Computed values

compound; space group; theory; refractive index at 589 nm (at 44° from c); refractive index at 589 nm (along b); refractive index at 589 nm (at 27° from a)
monoclinic SrYAlSe4; P21/m, No. 11; r2SCAN+rVV10 shifted to the HSE06 gap; 2.56; 2.56; 2.60